formula; space group; system; experiment; functional; remark; result
Al₃AsTe₃; #8; -; -; r2SCAN + SOC; The undoped crystal's own electrons and holes change the coefficient by 10 μV/K or more up to 10¹⁹ per cm³ at 900 K, and the second set's often at heavier doping and lower temperature too. Those values hang on the gap, and on giving electrons and holes the same relaxation time. r2SCAN usually makes a gap too narrow. HSE06 gives these bands a gap of 1.13 eV; "Seebeck coefficient S of the undoped material at 600 K -255 uV/K; Seebeck coefficient S of the undoped material at 900 K -202 uV/K"
anti-K2NiF4-type Ca₄As₂O; -; -; -; r²SCAN; -; largest ωLO among the polar modes 471 cm^-1
omega-zirconium; #191; (101̄1) surface; Zr (P63/mmc): work function 3.9 eV (thermionic emission); r²SCAN; -; electron work function 3.8 eV
Sr₃BaTe₄; #221; -; -; r2SCAN+rVV10; -; "modulus of rigidity 21.8 GPa; E 54.2 GPa; Poisson coefficient 0.24; density 4.88 g cm⁻³; modulus of hydrostatic compression 35.4 GPa; A^U 1.2"